Computed values

hybrid DFT (HSE06) run on SnAg₂Ba (space group R-3m), Ag 3d5/2 core-level photoemission finished: BE relative to E_F = 366.83 eV
DFT (r2SCAN) run on bcc Fe (space group Im-3m), Fe 2p core level, reference: LaFePO, in space group 129 finished: BE relative to E_F = 706.89 eV, chemical shift of the core level = 0.09 eV, initial-state CLS = -0.09 eV, screening contribution to ΔE_B = 0.19 eV
DFT (r2SCAN) run on D03 Co₃Fe, Fe 2p core-level photoemission, reference: LaFePO, in space group 129 finished: BE relative to E_F = 707.62 eV, chemical shift of the core level = 0.82 eV, initial-state CLS = 0.67 eV, screening contribution to ΔE_B = 0.15 eV
DFT (r2SCAN) run on Hg₄TeSeS₂ (space group I-42m), Hg 4f core-level photoemission, reference: mercury, in space group 166 finished: BE relative to E_F = 99.52 eV, chemical shift of the core level = -0.38 eV, initial-state CLS = -0.71 eV, screening contribution to ΔE_B = 0.33 eV
hybrid DFT (HSE06) run on Au₂Y (space group I4/mmm), Au 4f7/2 core-level photoemission finished: BE relative to E_F = 83.61 eV
DFT (r2SCAN) run on hexagonal SnMn₃, Sn 3d core-level photoemission, reference: white tin, in space group 141 finished: BE relative to E_F = 484.90 eV, chemical shift of the core level = 0.00 eV, initial-state CLS = -0.16 eV, screening contribution to ΔE_B = 0.17 eV
DFT (r2SCAN) run on PdAsS (space group P2₁3), Pd 3d core-level photoemission, reference: palladium, in space group 225 finished: BE relative to E_F = 336.60 eV, chemical shift of the core level = 1.52 eV, initial-state CLS = 1.28 eV, screening contribution to ΔE_B = 0.23 eV
DFT (r2SCAN) run on rock-salt ScSe (space group Fm-3m), Sc 2p core level, reference: scandium, in space group 194 finished: BE relative to E_F = 399.19 eV, chemical shift of the core level = 0.89 eV, initial-state CLS = 1.37 eV, screening contribution to ΔE_B = -0.49 eV
hybrid DFT (HSE06) run on AlRhTh (space group P-62m), Al 2p3/2 core-level photoemission finished: BE relative to E_F = 72.08 eV
DFT (r2SCAN) run on Co₂B (space group I4/mcm), B 1s core-level photoemission, reference: ZrB2, in space group 191 finished: BE relative to E_F = 188.28 eV, chemical shift of the core level = 0.38 eV, initial-state CLS = 0.64 eV, screening contribution to ΔE_B = -0.26 eV
DFT (r2SCAN) run on In₃S₄ (space group Fd-3m), In 3d core-level photoemission, reference: indium, in space group 139 finished: BE relative to E_F = 444.59 eV, chemical shift of the core level = 0.69 eV, initial-state CLS = 0.96 eV, screening contribution to ΔE_B = -0.28 eV
DFT (r2SCAN) run on AlZr₃C₂ MAX phase, Zr 3d core-level photoemission, reference: zirconium, in space group 194 finished: BE relative to E_F = 178.73 eV, chemical shift of the core level = -0.07 eV, initial-state CLS = -0.51 eV, screening contribution to ΔE_B = 0.44 eV
DFT (r2SCAN) run on Al₁₂FeMn (space group Amm2), Al 2p core-level photoemission, reference: aluminium, in space group 225 finished: BE relative to E_F = 72.55 eV, chemical shift of the core level = -0.15 eV, initial-state CLS = -0.32 eV, screening contribution to ΔE_B = 0.17 eV
DFT (r2SCAN) run on Ru₇Mo (space group P-6m2), Ru 3d core-level photoemission, reference: ruthenium, in space group 194 finished: BE relative to E_F = 279.81 eV, chemical shift of the core level = -0.19 eV, initial-state CLS = -0.23 eV, screening contribution to ΔE_B = 0.04 eV
DFT (r2SCAN) run on HfPtSi (space group Pnma), Pt 4f core level, reference: platinum, in space group 225 finished: BE relative to E_F = 72.83 eV, chemical shift of the core level = 1.76 eV, initial-state CLS = 0.96 eV, screening contribution to ΔE_B = 0.80 eV
DFT (r2SCAN) run on ZrTi3N4 (space group Pm-3m), N 1s core level, reference: TiN, in space group 225 finished: BE relative to E_F = 397.11 eV, chemical shift of the core level = -0.06 eV, initial-state CLS = -0.04 eV, screening contribution to ΔE_B = -0.02 eV
DFT (r2SCAN) run on Heusler AlMnPd₂ (space group Fm-3m), Mn 2p core-level photoemission, reference: ferromagnetic MnP, in space group 62 finished: BE relative to E_F = 638.98 eV, chemical shift of the core level = 0.28 eV, initial-state CLS = -0.44 eV, screening contribution to ΔE_B = 0.72 eV
DFT (r2SCAN) run on NiGe₂ (space group Cmce), Ge 3d core-level photoemission, reference: germanium, in space group 227 finished: BE relative to E_F = 29.27 eV, chemical shift of the core level = -0.09 eV, initial-state CLS = 0.31 eV, screening contribution to ΔE_B = -0.40 eV
DFT (r2SCAN) run on ordered TiSb₀.₅P₀.₅ (space group P6₃/mmc), Sb 3d core-level photoemission, reference: antimony, in space group 166 finished: BE relative to E_F = 527.33 eV, chemical shift of the core level = -0.87 eV, initial-state CLS = -0.96 eV, screening contribution to ΔE_B = 0.09 eV
DFT (r2SCAN) run on Ti3AlN (space group Pm-3m), N 1s core level, reference: TiN, in space group 225 finished: BE relative to E_F = 397.21 eV, chemical shift of the core level = 0.04 eV, initial-state CLS = -0.01 eV, screening contribution to ΔE_B = 0.05 eV
DFT (r2SCAN) run on Ga₅Mn₂Sc (space group I4/mmm), Sc 2p core-level photoemission, reference: scandium, in space group 194 finished: BE relative to E_F = 398.26 eV, chemical shift of the core level = -0.04 eV, initial-state CLS = -0.27 eV, screening contribution to ΔE_B = 0.24 eV
DFT (r2SCAN) run on φ-In₂Ag (space group I4/mcm), Ag 3d core-level photoemission, reference: silver, in space group 225 finished: BE relative to E_F = 368.94 eV, chemical shift of the core level = 0.64 eV, initial-state CLS = 0.65 eV, screening contribution to ΔE_B = -0.01 eV
DFT (r2SCAN) run on V5Mo4Al (space group P4/mmm), Al 2p core level, reference: aluminium, in space group 225 finished: BE relative to E_F = 71.66 eV, chemical shift of the core level = -1.04 eV, initial-state CLS = -1.33 eV, screening contribution to ΔE_B = 0.30 eV